DFT results

trigonal YMnCrO6 [P-31c, no. 163] was studied in r2SCAN+U, where its electron density of states mass equals 6.9 m_e, its effective density of conduction states at 300 K equals 4.6e+20 per cm³, its distance to the next conduction band of its spin equals 0.00 eV, its distance to the conduction bottom of the other spin equals 1.28 eV, its hole mass equals 5.0 m_e and its hole density of states mass equals 8.7 m_e. Within r²SCAN, wurtz-stannite Cu2CdSnS4 is found to have an electron density of states mass of 0.096 m_e, an effective density of conduction states at 300 K of 7.4e+17 per cm³, a distance to the next conduction band of 0.69 eV, a hole mass of 1.3 m_e, a hole density of states mass of 1.8 m_e and an effective density of valence states at 300 K of 6e+19 per cm³. Ba2MnSi2O7 [C2/c] was studied in r2SCAN+U, where its electron density of states mass equals 0.46 m_e, its effective density of conduction states at 300 K equals 7.7e+18 per cm³, its distance to the next conduction band of its spin equals 0.92 eV, its hole mass equals 50 m_e, its hole density of states mass equals 20 m_e and its effective density of valence states at 300 K equals 2.2e+21 per cm³. monoclinic ZrSnSe3 [C2/m, no. 12] was studied in r2SCAN+rVV10, where its electron density of states mass equals 1.4 m_e, its effective density of conduction states at 300 K equals 4.3e+19 per cm³, its distance to the next conduction band equals 0.30 eV, its hole mass equals 0.78 m_e, its hole density of states mass equals 2.6 m_e and its effective density of valence states at 300 K equals 1e+20 per cm³. Rb2Co3Se4 [Fmmm] was studied in r2SCAN+rVV10, where its electron density of states mass equals 3.3 m_e, its effective density of conduction states at 300 K equals 1.5e+20 per cm³, its distance to the next conduction band of its spin equals 0.18 eV, its hole mass equals 7.1 m_e, its hole density of states mass equals 10 m_e and its effective density of valence states at 300 K equals 8.2e+20 per cm³. Within r2SCAN+rVV10, trigonal CsLiPaCl6 [P-31c, no. 163] is found to have an electron density of states mass of 26 m_e, an effective density of conduction states at 300 K of 3.4e+21 per cm³, a distance to the next conduction band of its spin of 0.00 eV, a distance to the conduction bottom of the other spin of 0.34 eV, a hole density of states mass of 25 m_e and an effective density of valence states at 300 K of 3.1e+21 per cm³. Within r2SCAN+U, monoclinic MnTiV4O12 [C2, no. 5] is found to have an electron density of states mass of 5.9 m_e, an effective density of conduction states at 300 K of 3.6e+20 per cm³, a distance to the next conduction band of its spin of 0.04 eV, a hole mass of 45 m_e, a hole density of states mass of 17 m_e and an effective density of valence states at 300 K of 1.8e+21 per cm³. Within r2SCAN+U, monoclinic VHP2O7 [P21, no. 4] is found to have an electron density of states mass of 10 m_e, an effective density of conduction states at 300 K of 8.2e+20 per cm³, a distance to the next conduction band of its spin of 0.00 eV, a distance to the conduction bottom of the other spin of 1.27 eV, a hole mass of 6.3 m_e and a hole density of states mass of 4.6 m_e.